First-principles data

Calculations on Ta2GaC MAX phase (P6_3/mmc) (under biaxial strain of -1.2% in the (0001) plane) with SevenNet-l3i5 (machine-learned potential) (remark: without LO-TO splitting) yield a highest zone-center phonon frequency of 620 cm⁻¹. With DFT (r2SCAN), we obtain for rhombohedral LaScAu4Al2 (R-3m) a unscreened plasma energy of free electrons of 5.01 eV, a least unscreened plasma energy over polarisations of 3.85 eV, a lowest plasmon of 12.51 eV, a plasmonic quality −ε1/ε2 at 633 nm of 0.72, a sunlight absorbed by an opaque piece of 36 % and a daylight through a 10 nm film of 35 %. With DFT (r2SCAN), we obtain for hexagonal Mg14VZn (P-6m2) a volume of 21.3 Å³ per atom. With DFT (r2SCAN), we obtain for Bi3InO6 (R-3) an energy above hull of 59 meV/atom, a cohesive energy of 4.00 eV/atom, a density of 8.41 g/cm³ and a formation energy with spin-orbit coupling of -1.234 eV/atom. Calculations on monoclinic MnPdAu4 (C2/m) with DFT (r2SCAN) yield a field gradient Vzz (Mn) of -1.13 ×10²¹ V/m², a quadrupole coupling size (Mn) of 9.05 MHz, a highest NQR line (Mn) of 2.69 MHz, a field gradient Vzz (Pd) of 6.19 ×10²¹ V/m² and a field gradient's asymmetry (Pd) of 0.30. With DFT (r2SCAN), we obtain for Ti5Cu2Ga5 (C2/m) an elastic constant (C46) of 0.1 GPa. With DFT (r2SCAN), we obtain for orthorhombic LaBS3 (Pna2_1) a mean on site force constant (La) of 106 N/m, a mean on site force constant (B) of 293 N/m and a mean on site force constant (S) of 160 N/m. Calculations on monoclinic C14H9BrO3S (P2_1) with r2SCAN+rVV10 yield an electron density of states mass of 12 m_e, an effective density of conduction states at 300 K of 1.1e+21 per cm³, a distance to the next conduction band of 0.00 eV, a hole mass of 13 m_e, a hole density of states mass of 11 m_e and an effective density of valence states at 300 K of 8.9e+20 per cm³. Calculations on orthorhombic Sr2Ru2O7 (Ima2) with DFT (r2SCAN) yield a density of 5.68 g/cm³, an energy above competing phases of 22 meV/atom and a cohesive energy of 5.23 eV/atom. Calculations on monoclinic AgSe2O5 (C2/c) (-4.5% (001) biaxial strain, out-of-plane dimension fixed) with r2SCAN+D3(BJ) yield an energy relative to the unstrained cell of 19.06 meV/atom and a mean in-plane stress, positive in tension of -4.911 GPa. Calculations on the (110) surface of diopside (CaMgSi2O6) (C2/c) (ending in O (out of SiO2) over SiO (out of SiO2) and O) with DFT (r2SCAN) yield an outer atoms move out from slab middle (O) of -0.36 Å. With r2SCAN with HSE06 band edges, we obtain for O on the F site in orthorhombic BaZrF6 (Cmme) (Wyckoff site 8m, x = 0, y = 0.07, z = 0.16) (remark: further charges may be stable) a unpaired electrons (charge +3) of 0.00, a unpaired electrons (charge +1) of 0.00, a unpaired electrons (charge 0) of 1 and a unpaired electrons (charge -1) of 0.00. With r2SCAN+rVV10, we obtain for a NaCl(100) (Fm-3m)/MgSe2(100) (Pa-3) stack a work of separation of 0.206 J/m², a shortest distance across of 2.56 Å and an interface dipole of -0.907 eV. Calculations on Y12Co5Sb (Immm) with DFT (r2SCAN) yield a formation energy of -0.23 eV per atom. Calculations on tetragonal LaV4Fe8 (I4/mmm) with DFT (r2SCAN) yield a nearest neighbours (Fe–Fe) of 2.38 Å, a nearest neighbours (V–V) of 2.45 Å and a nearest neighbours (La–Fe) of 3.13 Å. With r2SCAN+U+rVV10, we obtain for triclinic MnBr3 (P-1) an energy above hull of 67 meV/atom and a density of 4.42 g/cm³. With r2SCAN+rVV10, we obtain for HfTeS4 (C2/m) a bulk modulus of 35 GPa. Calculations on Hf3RuAl3Ge2 (P-62m) with DFT (r2SCAN) yield a hydrostatic bulk modulus of 143 GPa. Calculations on TaVCrRu (F-43m) with DFT (r2SCAN) yield a formation energy of -0.21 eV per atom. With r2SCAN + SOC, we obtain for trigonal RbTlThBr6 (P-31c) a valence spin splitting of 0.00 meV, a valence spin splitting coefficient α of 0.00 eV Å, a conduction spin splitting of 0.00 meV and a conduction spin splitting coefficient α of 0.00 eV Å. With hybrid DFT (HSE06), we obtain for orthorhombic CsLaZnSe3 (Cmcm) a calculated band gap of 3.07 eV. With r2SCAN+rVV10, we obtain for the triclinic C20H28N8Na2NiO6 (012) surface (P-1) (terminated by N (out of NH), with H (out of 3 H), C (out of C2O), H (out of CNH), CN (out of C2NH2), H (out of CH), C (out of CH), CH2 (out of C2NH2), OH, CN (out of CNH), CO (out of C2O), 2 H (out of 3 H), Na, H (out of NH) and C beneath) a moment within spheres of topmost atoms (Ni) of 1.64 μB. With DFT (LDA), we obtain for AlB2-type CrB2 (P6/mmm) (uniaxial strain ε = +1% along [0001]) a net magnetic moment of 0.00 μB per atom. Calculations on tetragonal LaRh2Cu4 (I4/mmm) with DFT (r2SCAN) yield a permittivity at 633 nm (ε1) of -4.0 and a permittivity at 633 nm (ε2) of 20. With r2SCAN+rVV10, we obtain for BaLaAgCl6 (P-31c) an electron density of states mass of 45 m_e, an effective density of conduction states at 300 K of 7.5e+21 per cm³, a distance to the next conduction band of 0.00 eV, a hole mass of 19 m_e, a hole density of states mass of 17 m_e and an effective density of valence states at 300 K of 1.7e+21 per cm³. With DFT (r2SCAN), we obtain for orthorhombic KCu(CO3)F (Pmc2_1) (remark: without LO-TO splitting) a highest zone-center phonon frequency of 1568 cm⁻¹. With DFT (r2SCAN), we obtain for hexagonal NbMoGaC (P6_3mc) a plasma frequency of 4.56 eV, a rms Fermi velocity of 4.49 ×10⁵ m/s, a resistivity times mean free path of 11.8 ×10⁻¹⁶ Ω m², a lowest plasma frequency of 2.93 eV, a highest plasma frequency of 5.19 eV and a resistivity times mean free path along best axis of 9.34 ×10⁻¹⁶ Ω m². With DFT (r2SCAN), we obtain for Ba2Pt4Zn3Sn (P-4m2) a states at the Fermi level of 0.43 per eV per atom. Calculations on hexagonal YPt2Sn (P6_3/mmc) with DFT-PBEsol yield a density of 12.58 g/cm³, an energy above competing phases of -24 meV/atom and a states at Fermi level of 0.47 per eV per atom. With DFT (r2SCAN), we obtain for hexagonal CaLa5Ga3 (P6_3/mcm) a plasma frequency of 2.34 eV, a rms Fermi velocity of 2.75 ×10⁵ m/s, a resistivity times mean free path of 25.7 ×10⁻¹⁶ Ω m², a lowest plasma frequency of 1.96 eV, a highest plasma frequency of 2.95 eV and a resistivity times mean free path along best axis of 15.1 ×10⁻¹⁶ Ω m². Calculations on cubic La2Y2Rh3 (I2_13) with DFT (r2SCAN) yield an electron phonon coupling lambda of 0.63, a three lowest branches share of lambda of 28 %, a superconducting temperature of 1.3 K, a superconducting temperature anisotropic of 1.3 K, a superconducting temperature by McMillan's formula of 1.5 K and a superconducting temperature by Allen and Dynes formula of 1.5 K. Calculations on Im-3m Ta(110) on P-31m Li2ZrF6(10-10) with r2SCAN+rVV10 yield a shortest distance across of 2.30 Å and an interface dipole of 2.21 eV.